{"formula": "YSc4In3N8", "sg": "Pm, #6", "case": "phosphorus replacing nitrogen (P_N) (site 5 of 8), sublattice concentration 1/16", "xc": "HSE06", "theoretical largest eigenvalue gap in the neighborhood of the Fermi level [eV]": 1.818, "theoretical energy of the lowest unoccupied state relative to the highest occupied state [eV]": 1.818}
{"formula": "Cs2InCl5", "sg": "P4/mmm, #123", "xc": "DD-r2SCANH", "theoretical largest eigenvalue gap in the neighborhood of the Fermi level [eV]": 6.485, "theoretical energy of the lowest unoccupied state relative to the highest occupied state [eV]": 6.485}
{"formula": "ordered GeS0.125Se0.875", "sg": "Cm, #8", "case": "neutral germanium on the selenium site (Ge_Se) (site 3 of 5), 32-atom simulation cell", "xc": "DD-r2SCANH", "theoretical largest eigenvalue gap in the neighborhood of the Fermi level [eV]": 0.533, "theoretical energy of the lowest unoccupied state relative to the highest occupied state [eV]": 0.533}
{"formula": "Y4Al4O11", "sg": "Pm, #6", "case": "lanthanum replacing yttrium (La_Y) (site 1 of 4), sublattice concentration 1/8", "xc": "HSE06", "theoretical largest eigenvalue gap in the neighborhood of the Fermi level [eV]": 2.908, "theoretical energy of the lowest unoccupied state relative to the highest occupied state [eV]": 2.733}
{"formula": "MgCd2SSe2", "sg": "Imm2, #44", "case": "bismuth replacing selenium (Bi_Se), sublattice concentration 1/10", "xc": "MS-PBEl", "remark": "doubtful", "theoretical largest eigenvalue gap in the neighborhood of the Fermi level [eV]": 0.592}
{"formula": "CaLu2O4", "sg": "Cmcm", "case": "Ag substituting for Ca, 1 in 4", "xc": "PBE0-1/3", "theoretical largest eigenvalue gap in the neighborhood of the Fermi level [eV]": 3.068, "theoretical energy of the lowest unoccupied state relative to the highest occupied state [eV]": 2.991, "net spin magnetization integrated over the cell [μ_B]": 1, "highest spin magnetic moment among all atomic sites [μ_B]": 0.433}
{"formula": "K3Zn2F7", "sg": "I4/mmm", "case": "Rb substituting for K (12-fold site), 1 in 6", "xc": "DD-PBE0", "theoretical largest eigenvalue gap in the neighborhood of the Fermi level [eV]": 9.734, "theoretical energy of the lowest unoccupied state relative to the highest occupied state [eV]": 9.734}
{"formula": "RbK3Ag2Sb2", "sg": "Pm, #6", "case": "neutral antimony on the silver site (Sb_Ag), 32-atom simulation cell", "xc": "vdW-DF", "remark": "doubtful", "theoretical largest eigenvalue gap in the neighborhood of the Fermi level [eV]": 0.292}
{"formula": "pyrite-type GeN2", "case": "arsenic replacing nitrogen (As_N), sublattice concentration 1/16", "xc": "HSE06", "theoretical largest eigenvalue gap in the neighborhood of the Fermi level [eV]": 2.454, "theoretical energy of the lowest unoccupied state relative to the highest occupied state [eV]": 2.454}
{"formula": "KLiCu2Cl4", "sg": "I222", "case": "neutral Li-on-Cu antisite, 32-atom cell", "xc": "HSE12", "theoretical largest eigenvalue gap in the neighborhood of the Fermi level [eV]": 4.269, "theoretical energy of the lowest unoccupied state relative to the highest occupied state [eV]": 4.269}
{"formula": "PbMn2Br6", "case": "chlorine replacing bromine (Cl_Br) (next to 3 Mn) in a sheet, sublattice concentration 1/18", "xc": "HSE03", "theoretical largest eigenvalue gap in the neighborhood of the Fermi level [eV]": 4.100, "theoretical energy of the lowest unoccupied state relative to the highest occupied state [eV]": 4.100, "net spin magnetization integrated over the cell [μ_B]": 30, "highest spin magnetic moment among all atomic sites [μ_B]": 4.574}
{"formula": "ordered NaBr0.2I0.8", "sg": "I4/mmm, #139", "xc": "LDA", "theoretical largest eigenvalue gap in the neighborhood of the Fermi level [eV]": 3.380, "theoretical energy of the lowest unoccupied state relative to the highest occupied state [eV]": 3.380}
{"formula": "CuGe2P3", "sg": "Cc, #9", "case": "bismuth replacing germanium (Bi_Ge) (site 1 of 2), sublattice concentration 1/12", "xc": "HSE06", "theoretical largest eigenvalue gap in the neighborhood of the Fermi level [eV]": 0.211, "theoretical energy of the lowest unoccupied state relative to the highest occupied state [eV]": 0.000, "measured": "undoped CuGe2P3 (phase not stated): band gap = 0.9 eV (298 K)"}
{"formula": "NbOI3 (niobium oxide triiodide)", "sg": "C2, #5", "case": "vanadium replacing niobium, sublattice concentration 1/6", "xc": "HSE06", "theoretical largest eigenvalue gap in the neighborhood of the Fermi level [eV]": 1.168, "theoretical energy of the lowest unoccupied state relative to the highest occupied state [eV]": 1.168}
{"formula": "Cu3GaAl2Se6", "sg": "C2", "xc": "HLE16", "theoretical largest eigenvalue gap in the neighborhood of the Fermi level [eV]": 1.712, "theoretical energy of the lowest unoccupied state relative to the highest occupied state [eV]": 1.712}
{"formula": "NbSe2Cl2", "sg": "P-1, #2", "xc": "TPSSh", "theoretical largest eigenvalue gap in the neighborhood of the Fermi level [eV]": 1.745, "theoretical energy of the lowest unoccupied state relative to the highest occupied state [eV]": 1.745}